Calculated properties

Compound & Symmetry & System & Method & Result \\
\hline
K2UTiO6 & Fm-3m & - & r2SCAN shifted to the HSE06 gap & refractive index at long wavelengths 2.18; electronic permittivity 4.76; refractive index at 589 nm 2.27; Abbe number 17; onset of direct absorption at 1 per μm 4.04 eV; theoretical onset above band gap 0.50 eV \\
Rb3YPu2Te6 & C2/m & - & r2SCAN+rVV10 & energy above hull 0.0 meV/atom; cohesive energy 3.96 eV/atom; density 5.82 g/cm³; formation energy with spin-orbit coupling -1.503 eV/atom \\
Zn6GeSi2Se12 & I-42m & (101) surface & r²SCAN & surface energy 0.37 J/m² \\
Y2CSe & R3m & temperature: 300 K & r²SCAN & frequency below which heat is carried (50%) 95 cm-1; frequency below which heat is carried (90%) 163 cm-1 \\
TiTa5Mn4 & P4/mmm & - & r²SCAN & absorption of a small sphere in water (400 to 700 nm) 8.2 μm²/μm³; absorption of a small sphere in water (700 to 1350 nm) 3.5 μm²/μm³ \\
Ba4CuN3 & P2/c & - & r²SCAN & volume 24.1 Å³ per atom \\
Sc3Au4Si4 & Immm & - & r²SCAN & nearest neighbours (Si–Si) 2.39 Å; nearest neighbours (Au–Si) 2.42 Å; nearest neighbours (Sc–Si) 2.90 Å \\
Cs4KReO6 & C2/m & - & r²SCAN & theoretical least direct gap 2.70 eV; theoretical band gap with spin-orbit coupling 2.58 eV \\
Cs3CoI5 & Pnma & - & r2SCAN+U+rVV10 & mean Bader charge (Cs) 0.82 e; mean Bader charge (Co) 0.88 e; mean Bader charge (I) -0.67 e \\
CuAuGa2Se4 & I-42m & - & r²SCAN & reflectance (450 nm) 28 %; reflectance (550 nm) 26 %; reflectance (633 nm) 28 %; reflectance (650 nm) 28 % \\
BaAcMnS4 & Cmcm & - & r²SCAN & site moments (Mn) 3.65 μB \\
LaRhCuZn & R3m & (11-20) surface, 8.5 Å thick layer & GGA-PBEsol & density of states within about 0.2 eV of the Fermi level 0.587 states/eV per atom \\
TaTe5 & Cmcm & (001) surface, outermost layer Te, subsurface Te and TaTe & r2SCAN+rVV10 & work function 4.77 eV \\
SrPtGa2Si & I4mm & - & optB88-vdW & volume 20.3 Å³ per atom \\
Ti3Si & I4/mmm & - & r²SCAN & plasma frequency 3.69 eV; rms Fermi velocity 3.38 ×10⁵ m/s; resistivity times mean free path 13.2 ×10⁻¹⁶ Ω m²; lowest plasma frequency 3.15 eV; highest plasma frequency 3.93 eV; resistivity times mean free path along best axis 12.4 ×10⁻¹⁶ Ω m² \\
Hf2TaPt6 & Cmcm & (100) surface & r²SCAN & work function 4.83 eV \\